BLYP predicts that VWSi2C4 in P3m1 has a cell volume (Z = 1) of 94.52 Å³.
GGA-PBEsol predicts that TiWO5 in I4mm has a cell volume (Z = 2) of 243.3 Å³ and a volume per atom of 17.38 Å³.
GGA-PBEsol gives Sr3SeTe2 in P-6m2 a cell volume of 204.8 Å³ and a number of atoms in the cell of 6.
r2SCAN+U predicts that Tl3CeF6 in P21/c has a cell volume of 427.8 Å³ and a number of atoms in the cell of 20.
GGA-PBEsol predicts that SrFe2HfO6 in Imm2 (remark: not the ground state) has a cell volume of 214.0 Å³ and a number of atoms in the cell of 20.
r2SCAN+D3(BJ)-ATM gives RaHfO3 in Pm-3m a cell volume (Z = 1) of 74.64 Å³ and a volume per atom of 14.93 Å³.
MACE-MPA-0 (machine-learned potential) predicts that Hf4NiPd7Al4 in P-43m has a cell volume of 260.4 Å³, a number of formula units Z of 1 and a volume per atom of 16.28 Å³.
r2SCAN meta-GGA predicts that Na3Er4Pd24AuO32 in Im-3 has a cell volume (128 atoms) of 1524 Å³.